DFT results

formula & space group & method & calculated band gap in the photodiode [eV] \\
\hline
Y$_3$AlO$_6$ & Cmc2$_1$ & HSE06, with r2SCAN's spin-orbit correction & 6.10 \\